Calculated properties

At the r2SCAN level, Mo$_{2}$WPt$_{6}$Cu$_{3}$ in Cmmm ((001)-plane biaxial strain: -2%) shows a maximum first-shell bond length around tungsten of 2.742 Å and a lattice strain Δd/d$_{0}$ of the (001) planes of 2.298 %.